Simulation summary

cubic antiperovskite Sr3SbN
functional: AFQMC on the volume (with the RPA's size correction)
B0 (AFQMC): 51.6 GPa
volume from auxiliary-field quantum Monte Carlo: 27.63 Å³/atom
ΔV/V (AFQMC − DFT): -0.9 %